Computed values

Mn5Sn3 (space group P63/mcm); r2SCAN; cell volume 290.6 Å³; number of atoms in the cell 16
AgCl6Li5 (space group C2/m); r2SCAN; cell volume 425.8 Å³; number of atoms in the cell 24; volume per atom 17.74 Å³
O2Ti(B); rigid-ion Morse (force field) (remark: doubtful: it relaxed to a cell whose proportions differ from the given one's by over 8%); cell volume 294.0 Å³; number of formula units Z 8
Au3TaSe4 (space group P-42m); r2SCAN; cell volume 197.9 Å³; number of formula units Z 1
Ca5GaPt2 (space group I4/mcm); r2SCAN; cell volume 851.8 Å³; number of atoms in the cell 32
rhombohedral Bi2Se3 (space group R-3m); PBE+D3(BJ); cell volume (hexagonal axes, Z = 3) 421.4 Å³
Mg2O6SiSn (space group R3); r2SCAN; cell volume (hexagonal axes) 297.6 Å³; number of formula units Z 3; volume per atom 9.918 Å³
Au3NPd (space group Pm-3m); r2SCAN; cell volume (Z = 1) 78.53 Å³